DFT results

At the CHGNet 0.3.0 (machine-learned potential) level, Ruddlesden-Popper Sr2SnO4 (I4/mmm) shows a volume of the conventional unit cell (14 atoms) of 215.0 Å³.

At the PBEsol level, AlCo2Ni (P4/mmm) shows a volume of the conventional unit cell of 43.87 Å³ and a number of formula units Z of 1.

According to r2SCAN, CrNi6As (P4/mmm) has a volume of the conventional unit cell (Z = 1) of 89.81 Å³ and a volume per atom of 11.23 Å³.

According to PET-OMAD-S+D3(BJ) (machine-learned potential), pyrochlore-type La2Zr2O7 has a volume of the conventional unit cell (Z = 8) of 1240 Å³.

According to r²SCAN+D4, AgP3Se6 (R3) has a volume of the conventional unit cell (hexagonal axes, 30 atoms) of 715.2 Å³ and a volume per atom of 23.84 Å³.

At the PET-MAD-S 1.6+D3(BJ) (machine-learned potential) level, Ba2SnPbO6 (Fm-3m) shows a volume of the conventional unit cell (40 atoms) of 594.8 Å³.

According to HSE06+D3(BJ), NbW3Se7Te (P3m1) has a volume of the conventional unit cell (12 atoms) of 237.0 Å³ and a volume per atom of 19.75 Å³.

At the PET-OMat-S+D3(BJ) (machine-learned potential) level, alpha-As2Te3 shows a volume of the conventional unit cell of 550.6 Å³ and a number of formula units Z of 4.